First-principles data

Compound & Symmetry & Case & Functional & Remark & Result & measured \\
\hline
Al2CS & P-3m1 & - & DFT-HSE06 & - & calculated smallest valence-to-conduction band separation at the same k-point 4.03 eV & - \\
orthorhombic Bi2TeO6(010)/orthorhombic BaI2(100) heterojunction, lattice match 2 & - & - & r2SCAN+rVV10 with HSE06 band edges & - & VBO (Bi2TeO6 relative to BaI2) -1.80 eV; CBO (Bi2TeO6 relative to BaI2) -2.73 eV & - \\
PdV4S8 & P6_3/mmc & - & DFT-r2SCAN & - & Pd 4d partial density of states at the Fermi level per eV per Pd atom 0.90; V 3d partial density of states at the Fermi level per eV per V atom 0.81; S 3p partial density of states at the Fermi level per eV per S atom 0.19 & - \\
ScAuSi & P2_1/m & - & DFT-r2SCAN & - & number of 3d electrons per scandium atom in filled states 1.9; Sc 3d-band center vs. E_F (occupied states) -2.52 eV; number of 5d electrons per gold atom in filled states 9.5; Au 5d-band center vs. E_F (occupied states) -6.04 eV; number of 3p electrons per silicon atom in filled states 3.4; Si 3p-band center vs. E_F (occupied states) -3.69 eV & - \\
Na2MnHf2Te6 & C2/m & - & r2SCAN+rVV10 & - & ΔE_hull 24 meV atom⁻¹; cohesive energy 4.04 eV atom⁻¹; density 6.17 g/cc; DFT+SOC formation energy -0.935 eV atom⁻¹ & - \\
C4H3Br3N2 & P-1 & - & r2SCAN+rVV10 & - & electron effective mass along a direction 17° from the reciprocal axis c* 0.64 m0; electron effective mass along a direction 12° from [100] 3.0 m0; electron effective mass at 12° from the b axis 16 m0 & - \\
LaNiCuIn2 & P4/nmm & - & DFT-r2SCAN & - & reflectance dip wavelength 390 nm; reflectivity at the dip 35 % & - \\
zincblende cadmium sulphide & F-43m & self-trapped electron polaron & DFT-r2SCAN & no self-trapped carrier was found & energy gain of the trapped state over the delocalized state 0.00 eV & - \\
Ti4IrRh3As4 & P-43m & on the lattice of Hf4IrRh3As4 & DFT-r2SCAN & - & hole eff. mass (directional harmonic avg.) 0.475 m0; G_VRH 52.86 GPa; VRH-averaged elastic modulus E 137.0 GPa; elastic stiffness coefficient c11 162.9 GPa; elastic stiffness coefficient c12 86.33 GPa & - \\
Ca2LaNbO6 & C2/m & - & DFT-PBEsol & - & volume per atom 14.1 Å3/atom & - \\
Pt3Cu3Al2 & Pmmm & - & DFT-r2SCAN & - & Fermi-level density of states 0.22 per eV per atom & - \\
Sc3NiIr2Sn3 & P-62m & - & DFT-r2SCAN & metallic, and in good metals electrons carry most of the heat & B/G 1.90; speed of sound (longitudinal) 4.93 km/s; shear-wave speed c_s 2.74 km/s; mean acoustic wave velocity 3.05 km/s; Debye characteristic temperature 346 K; minimum lattice thermal conductivity κ_min 0.84 W m⁻¹ K⁻¹ & - \\
Ca5Si7 & P-62m & - & DFT-r2SCAN & - & ratio of absorption cross-section to particle volume for a small sphere suspended in water at wavelengths of 400 to 700 nm 10 μm²/μm³; ratio of absorption cross-section to particle volume for a small sphere suspended in water at wavelengths of 700 to 1350 nm 7.6 μm²/μm³ & - \\
MgTi3N4 & R-3m & - & DFT-r2SCAN & - & volume per atom 9.6 Å3/atom & - \\
monoclinic ScNbO4(010) contacted by cubic TaC(100) & - & - & r2SCAN+rVV10 with HSE06 band edges & this method failed a lab check: a barrier's change between two metals on one substrate & n-type SBH 0.463 eV; p-type SBH 4.67 eV & - \\
La2ZrSe5 & Pnma & - & r2SCAN+rVV10 & - & lattice thermal conductivity along the a axis at 300 K from the Boltzmann transport equation with r2SCAN 1.17 W m⁻¹ K⁻¹; κ_lat,b (300 K, BTE, r2SCAN) 1.99 W m⁻¹ K⁻¹; c-axis phonon thermal conductivity κ_ph at T = 300 K (Boltzmann transport equation, r²SCAN meta-GGA) 1.72 W m⁻¹ K⁻¹; MFP below which phonons contribute 50% of κ_lat at 300 K (r²SCAN, BTE) 17.9 nm; κ_L (avg., isotopically pure, 300 K, r2SCAN-BTE) 1.65 W m⁻¹ K⁻¹; Γ_4ph/Γ_total of heat-carrying phonons at 300 K (r2SCAN, BTE) 11.0 % & - \\
KCa4(BO3)3 & Ama2 & Si_{B}, site 4b at 0.25 0.33 0.82, in the growth that favours it most & r2SCAN with HSE06 band edges & - & defect formation energy at the valence band maximum (q = +1) -3.02 eV; defect formation energy at the valence band maximum (q = 0) 2.28 eV; defect formation energy at the valence band maximum (q = -1) 6.36 eV & - \\
rhombohedral LaAlO3 & R-3c & - & vdW-DF2 & - & formation energy per atom -3.63 eV atom⁻¹ & formation enthalpy = -3.7345 eV/atom (perovskite, 298 K) \\
La2W2Si2C (001) surface & C2/m & LaSi-terminated, with W beneath & DFT-r2SCAN & - & electron work function 2.88 eV & - \\
β-Ga1.75In0.25O3/β-Al0.25In0.5Ga1.25O3 heterostructure grown on β-Ga1.75In0.25O3(−201) & - & - & a dielectric-dependent hybrid with spin–orbit coupling & - & CBO (β-Al0.25In0.5Ga1.25O3 relative to β-Ga1.75In0.25O3) 0.087 eV; calculated bandgap of β-Ga1.75In0.25O3 4.757 eV; calculated bandgap of β-Al0.25In0.5Ga1.25O3 4.630 eV & - \\
ScNaS2O8 & C2/m & - & HSE06+BSE & - & binding energy of the lowest zero-momentum exciton 1.581 eV; lowest bright exciton energy 4.717 eV; onset of the high-absorption region (α ≥ 10/μm) 4.803 eV; reflectance at 589 nm 6.804 %; optical constant n at 589 nm 1.706 & ScNaS2O8 (β): refractive index = 1.565 (single crystal, at 589 nm, least principal value) \\
InAl2CrS6 & C2/c & at 600 K & DFT-r2SCAN & - & 50% quantile of the κ_L-weighted phonon frequency distribution 42 1/cm; 90% quantile of the κ_L-weighted phonon frequency distribution 154 1/cm & - \\
Y3Mg3Ir2Zn & P-62m & - & DFT-r2SCAN & - & worst-axis resistivity scaling figure of merit ρ_0 × λ 31.9 ×10⁻¹⁶ Ω m² & - \\
L12 NbIr3(110)/orthorhombic Sb2S3(100) junction & - & - & r2SCAN+rVV10 & - & minimum interfacial distance 2.37 Å; interfacial dipole energy -1.03 eV & - \\